DFT results

We ran HSE06 + spin-orbit coupling on free holes in tetragonal Cu2CrS4 (I-42m) and found that its Seebeck coefficient at 600 K and a carrier concentration of 1e+18 cm⁻³ is 666 μV/K, its Seebeck coefficient at 600 K and a carrier concentration of 1e+19 cm⁻³ is 468 μV/K, its Seebeck coefficient at 600 K and a carrier concentration of 1e+20 cm⁻³ is 272 μV/K and its Seebeck coefficient at 600 K and a carrier concentration of 1e+21 cm⁻³ is 103 μV/K.
When an orthorhombic LaNiO3(010) slab (Pnma) (slab: large) is calculated with r2SCAN, the E_ad of H using r²SCAN is -2.319 eV.
When cubic GaAs (110) deposited on orthorhombic SrGd2O4 (001) is calculated with r2SCAN+rVV10, the work of separation is 0.832 J m-2, the minimum interfacial distance is 1.89 Å and the interface dipole barrier is 1.86 eV.
When tetragonal Ti2MnGa (P4/mmm) is calculated with r2SCAN, the interband ε_2 at 0.5 eV is 34, the interband ε_2 at 0.75 eV is 26, the interband ε_2 at 1 eV is 22, the interband ε_2 at 1.25 eV is 21, the interband ε_2 at 1.5 eV is 26 and the interband ε_2 at 2 eV is 26.
When MgIr2Ga (P4/mmm) is calculated with r2SCAN, the interband ε_2 at 0.5 eV is 26, the interband ε_2 at 0.75 eV is 15, the interband ε_2 at 1 eV is 6.9, the interband ε_2 at 1.25 eV is 5.3, the interband ε_2 at 1.5 eV is 6.2 and the interband ε_2 at 2 eV is 13.
We ran r2SCAN on orthorhombic YCuAg2 (Cmcm) and found that its incompressibility is 94 GPa.
We ran PBEsol on rhombohedral Al7P2As4Sb (R3m) and found that its lowest zone-center optical phonon frequency (negative if imaginary) is 36.42 cm^-1, its average lattice thermal conductivity at 300 K is 27.01 W/m-K, its phonon thermal conductivity κ_ph in the plane normal to c at 300 K is 32.53 W/m-K, its c-axis lattice thermal conductivity at 300 K is 15.97 W/m-K and its mean κ_lat of the monoisotopic crystal at T = 300 K is 27.15 W/m-K.
When monoclinic MgSb2Se4 (C2/m) is calculated with r2SCAN + spin-orbit coupling (remark: The undoped crystal's own electrons and holes change the coefficient by 10 μV/K or more up to 10¹⁸ per cm³ at 900 K, and the second set's often at heavier doping and lower temperature too. Those values hang on the gap, and on giving electrons and holes the same relaxation time. r2SCAN usually makes a gap too narrow. HSE06 gives these bands a gap of 1.21 eV), the ratio of electrical conductivity to relaxation time along the highest-conductivity axis at 600 K without doping is 0.00083 ×10¹⁸ per Ω m s, the ratio of electrical conductivity to relaxation time along the highest-conductivity axis at 900 K without doping is 0.031 ×10¹⁸ per Ω m s, the undoped σ/τ along the second-best conducting axis at 600 K is 0.00065 ×10¹⁸ per Ω m s, the undoped σ/τ along the second-best conducting axis at 900 K is 0.022 ×10¹⁸ per Ω m s, the undoped σ/τ along the least conducting axis at 600 K is 0.00031 ×10¹⁸ per Ω m s and the undoped σ/τ along the least conducting axis at 900 K is 0.010 ×10¹⁸ per Ω m s.